First-principles data

At the r2SCAN+rVV10 level, RbCd2PuCl8 (P-1) shows a sizes of spin moments (with spin-orbit coupling, Pu) of 4.54 μB and a net spin moment (with spin-orbit coupling) of 4.85 μB per formula unit.
At the r2SCAN+U level, Rb2PuF6 (P-3m1) shows a sizes of spin moments (with spin-orbit coupling, Pu) of 3.35 μB and a net spin moment (with spin-orbit coupling) of 3.86 μB per formula unit.
At the r2SCAN+U+rVV10 level, Fe2PtI8 (C2/m) shows a sizes of spin moments (with spin-orbit coupling, Fe) of 3.75 μB.
At the r2SCAN+U level, Ca2CrSbO6 (P21/m) shows a sizes of spin moments (with spin-orbit coupling, Cr) of 2.42 μB.
At the r2SCAN meta-GGA level, Sr2LaIrO6 (R-3) shows a sizes of spin moments (with spin-orbit coupling, Ir) of 0.76 μB and a net spin moment (with spin-orbit coupling) of 1.74 μB per formula unit.
At the r2SCAN meta-GGA level, LiAc2PuS5 (Cmc21) shows a sizes of spin moments (with spin-orbit coupling, Pu) of 4.46 μB.
At the r2SCAN+U level, Ce3AmV4O16 (P-4m2) shows a sizes of spin moments (with spin-orbit coupling, Ce) of 0.89 μB, a sizes of spin moments (with spin-orbit coupling, Am) of 5.35 μB and a net spin moment (with spin-orbit coupling) of 8.80 μB per formula unit.
According to r2SCAN meta-GGA, ScCo2Sb (Fm-3m) has a sizes of spin moments (with spin-orbit coupling, Sc) of 0.21 μB, a sizes of spin moments (with spin-orbit coupling, Co) of 1.27 μB and a net spin moment (with spin-orbit coupling) of 2.00 μB per formula unit.
At the r2SCAN meta-GGA level, Pa2O2Se (P-3m1) shows a sizes of spin moments (with spin-orbit coupling, Pa) of 0.08 μB.
At the r2SCAN meta-GGA level, MgNi6Sb (Pmm2) shows a sizes of spin moments (with spin-orbit coupling, Ni) of 0.24 μB.
According to r2SCAN+U, NpPu4O10 (I4/m) has a sizes of spin moments (with spin-orbit coupling, Np) of 2.54 μB, a sizes of spin moments (with spin-orbit coupling, Pu) of 3.51 μB and a net spin moment (with spin-orbit coupling) of 18.28 μB per formula unit.
At the r2SCAN meta-GGA level, Ca3Ni8Au (R3m) shows a sizes of spin moments (with spin-orbit coupling, Ni) of 0.41 μB and a net spin moment (with spin-orbit coupling) of 2.76 μB per formula unit.